Computed values

TiGeN₂O [Cc]
functional: GGA-PBEsol
volume of the conventional unit cell (Z = 4): 308.3 Å³

Ca2PbBiO6 [R3]
functional: MACE-MPA-0 (machine-learned potential)
volume of the conventional unit cell (hexagonal axes): 449.9 Å³
number of formula units Z: 3

Zr₂TiSe₃H₃I₃ [Cm]
functional: PET-OMAD-S+D3(BJ) (machine-learned potential)
volume of the conventional unit cell (Z = 2): 437.3 Å³

Ag₂BCl₅ [P1̄]
functional: r²SCAN
volume of the conventional unit cell: 405.8 Å³
number of atoms in the cell: 16

CO2 [I-4m2]
functional: DFT-LDA
volume of the conventional unit cell (24 atoms): 186.1 Å³

columbite TiO₂
functional: DFT-LDA
volume of the conventional unit cell (12 atoms): 118.5 Å³
volume per atom: 9.877 Å³

AgRhSe₂ [R3̄m]
functional: r²SCAN
volume of the conventional unit cell (hexagonal axes, 12 atoms): 233.2 Å³
volume per atom: 19.43 Å³

LaAu₅ [F4̄3m]
functional: r2SCAN+rVV10
volume of the conventional unit cell: 480.7 Å³
number of atoms in the cell: 24

Sc3InAl2N6 [Cm]
functional: GGA-PBEsol
volume of the conventional unit cell: 312.3 Å³
number of atoms in the cell: 24

InAl4P2As3 [Cm]
functional: HSE
volume of the conventional unit cell: 457.7 Å³
number of formula units Z: 2
volume per atom: 22.89 Å³

ZnTe [R3m]
functional: SevenNet-0+D3(BJ) (machine-learned potential)
volume of the conventional unit cell (hexagonal axes, 30 atoms): 846.7 Å³

Cs₃Y₃ThTe₈ [R3̄m]
functional: r2SCAN+rVV10
volume of the conventional unit cell (hexagonal axes, 45 atoms): 1864 Å³

AuSn [R3̄m]
functional: MS1
volume of the conventional unit cell (hexagonal axes): 133.4 Å³
number of formula units Z: 3
volume per atom: 22.24 Å³

Nb₄Se₇S [R3m]
functional: r2SCAN+D3(BJ)-ATM
volume of the conventional unit cell (hexagonal axes): 794.4 Å³
number of formula units Z: 3

KLiO [I4/mmm]
functional: GGA-PBEsol
volume of the conventional unit cell: 467.7 Å³
number of atoms in the cell: 24

ordered LaAl₀.₇₅Ga₀.₂₅O₃ [P1̄]
functional: GGA-PBEsol
volume of the conventional unit cell: 220.4 Å³
number of atoms in the cell: 20
volume per atom: 11.02 Å³

CdBiSbF₈ [Cm]
functional: rVV10
volume of the conventional unit cell: 342.4 Å³
number of atoms in the cell: 22

YRh₃H₆ [R32]
functional: r²SCAN
volume of the conventional unit cell (hexagonal axes): 254.1 Å³
number of atoms in the cell: 30

YHgPb [P-62m]
functional: r²SCAN
volume of the conventional unit cell (9 atoms): 241.3 Å³
volume per atom: 26.81 Å³

SrAl₂NbO₆ [R32]
functional: MACE-MPA-0 (machine-learned potential)
volume of the conventional unit cell (hexagonal axes, Z = 3): 315.9 Å³
volume per atom: 10.53 Å³

Mg₂La₃Sn [Cmmm]
functional: GGA-PBEsol
volume of the conventional unit cell (Z = 2): 354.0 Å³

C₃H₂₀Cl₂N₂O₅Pt [P1̄]
functional: r2SCAN+rVV10
volume of the conventional unit cell (66 atoms): 579.5 Å³

YSb₃Te₆ [R3m]
functional: r²SCAN
volume of the conventional unit cell (hexagonal axes): 1030 Å³
number of formula units Z: 3
volume per atom: 34.33 Å³

SrSbNO₂ [Ima2]
functional: HSE
volume of the conventional unit cell: 259.7 Å³
number of atoms in the cell: 20
volume per atom: 12.99 Å³